Calculated properties

formula	symmetry	functional	result
Bi2Sb2SeSTe4	P2/m, No. 10	r2SCAN+D3(BJ)	cell volume V 314.1 Å³; number of formula units Z 1; volume per atom 31.41 Å³
Cr<sub>3</sub>ScLi<sub>4</sub>Si<sub>4</sub>O<sub>16</sub>	P2, monoclinic	r2SCAN+U	cell volume V (Z = 1) 256.2 Å³; volume per atom 9.150 Å³
Pb2SSe	P4/mmm	DFT (PBE)	cell volume V (4 atoms) 114.6 Å³
Ag<sub>6</sub>Au<sub>8</sub>Pt	R-3, rhombohedral	PET-OMAD-S (machine-learned potential)	cell volume V (hexagonal axes) 765.1 Å³; number of atoms in the cell 45; volume per atom 17.00 Å³
Hf2V3Mn	R-3m	r2SCAN meta-GGA	cell volume V (hexagonal axes) 279.2 Å³; number of formula units Z 3
W3Te5S	Cm	optB88-vdW	cell volume V 468.5 Å³; number of atoms in the cell 18; volume per atom 26.03 Å³
Al2BN2As	P3m1	MACE-MPA-0 (machine-learned potential)	cell volume V 150.6 Å³; number of formula units Z 2
wurtzite-derived BeCN<sub>2</sub>	-	r2SCAN meta-GGA	cell volume V (16 atoms) 98.24 Å³
Hg<sub>3</sub>Sb	Pmmm, orthorhombic	DFT (PBEsol)	cell volume V (Z = 1) 100.9 Å³
Si<sub>7</sub>C	P-43m, cubic	PET-MAD-S 1.6 (machine-learned potential)	cell volume V 137.9 Å³; number of atoms in the cell 8; volume per atom 17.23 Å³
Rh<sub>2</sub>Mo<sub>3</sub>W<sub>3</sub>	P-4m2, tetragonal	HSE06 hybrid DFT	cell volume V 120.4 Å³; number of formula units Z 1; volume per atom 15.05 Å³
BaTiSi3O9	P-6c2	MS2	cell volume V (Z = 2) 374.6 Å³
In<sub>4</sub>Se<sub>3</sub>	R-3m, rhombohedral	r2SCAN+rVV10	cell volume V (hexagonal axes) 541.0 Å³; number of formula units Z 3
Li<sub>4</sub>CaP<sub>2</sub>	Cmmm, orthorhombic	PET-MAD-S 1.6 (machine-learned potential)	cell volume V 256.7 Å³; number of atoms in the cell 14
cubic HfO<sub>2</sub>	-	DFT (PBE)	cell volume V (Z = 4) 131.2 Å³
Ba<sub>2</sub>SiTe<sub>4</sub>	P2<sub>1</sub>/m, monoclinic	PET-OMat-S (machine-learned potential)	cell volume V (Z = 2) 545.8 Å³; volume per atom 38.98 Å³
Hf<sub>7</sub>Ta	I4/mmm, tetragonal	r2SCAN meta-GGA	cell volume V 346.1 Å³; number of atoms in the cell 16
GaCd<sub>2</sub>CuTeS<sub>3</sub>	Cm, monoclinic	r2SCAN meta-GGA	cell volume V (Z = 2) 383.3 Å³
MoWN	P4/nmm, tetragonal	SG4	cell volume V 70.64 Å³; number of atoms in the cell 6
NiPd	P-3m1	DFT (PBE)	cell volume V 79.90 Å³; number of atoms in the cell 6
Zn2SSe	Amm2	r2SCAN+rVV10	cell volume V 158.6 Å³; number of atoms in the cell 8; volume per atom 19.82 Å³
Sn<sub>4</sub>GeSi<sub>3</sub>	Pmm2, orthorhombic	GFN1-xTB (tight binding)	cell volume V 219.4 Å³; number of formula units Z 1
NbRh	P2/m	HISS	cell volume V 92.63 Å³; number of atoms in the cell 6
epsilon-Ti2N	P42/mnm	r2SCAN meta-GGA	cell volume V (6 atoms) 73.62 Å³
Au<sub>10</sub>Pd<sub>2</sub>Zr<sub>33</sub>C<sub>30</sub>	P3, trigonal	r2SCAN meta-GGA	cell volume V 1063 Å³; number of formula units Z 1; volume per atom 14.17 Å³
Al<sub>3</sub>NPAs	Imm2, orthorhombic	PET-MAD-S 1.6 (machine-learned potential)	cell volume V 206.0 Å³; number of formula units Z 2
Al4Si	I4/m	r2SCAN meta-GGA	cell volume V 154.1 Å³; number of formula units Z 2
Ga<sub>2</sub>ZnGeAsP<sub>3</sub>	P2<sub>1</sub>2<sub>1</sub>2<sub>1</sub>, orthorhombic	r2SCAN meta-GGA	cell volume V 661.4 Å³; number of formula units Z 4
Al<sub>3</sub>Zn<sub>2</sub>Mg	Cmmm, orthorhombic	r2SCAN meta-GGA	cell volume V 196.3 Å³; number of formula units Z 2; volume per atom 16.36 Å³
W<sub>3</sub>Al	P4/mmm, tetragonal	r2SCAN meta-GGA	cell volume V 62.01 Å³; number of formula units Z 1; volume per atom 15.50 Å³
Ba2RuC18H18Cl6	P-3	r2SCAN+rVV10	cell volume V 503.5 Å³; number of formula units Z 1
Y8Cu5AuZn2	I4/mmm	DFT (PBEsol)	cell volume V 666.4 Å³; number of formula units Z 2